Crystal & Symmetry & Functional & Result \\
\hline
rhombohedral AuCrS₂ & R-3m, No. 166 & r²SCAN & mean spins with what they induce (Cr) 3 μB \\
Li6NiF8 & Fm-3m & r2SCAN+U & mean spins with what they induce (Ni) 2 μB \\
rhombohedral Mg₃VBr₈ & R-3m, No. 166 & r2SCAN+U+rVV10 & mean spins with what they induce (V) 3 μB \\
rhombohedral TlFe₃(SO₄)₂(OH)₆ & R-3m, No. 166 & r2SCAN+U & mean spins with what they induce (Fe) 5 μB \\
rhombohedral InVF₆ & R-3, No. 148 & r2SCAN+U & mean spins with what they induce (V) 2 μB \\
tetragonal V₈Mn & I4/mmm, No. 139 & r²SCAN & mean spins with what they induce (Mn) 1.29 μB \\
monoclinic Ti₂Nb₃Cu₂ & C2/m, No. 12 & r²SCAN & mean spins with what they induce (Ti) 0.89 μB \\
orthorhombic CoPt(NH₃)₄(C₂O₄)₂·4H₂O & I222, No. 23 & r2SCAN+U+rVV10 & mean spins with what they induce (Co) 3 μB \\
FrFe(SO4)2 & P-3 & r2SCAN+U & mean spins with what they induce (Fe) 5 μB \\
monoclinic Sn₂VF₆ & C2/m, No. 12 & r2SCAN+U+rVV10 & mean spins with what they induce (V) 3 μB \\
EuZn & Pm-3m & r2SCAN+U & mean spins with what they induce (Eu) 7.33 μB \\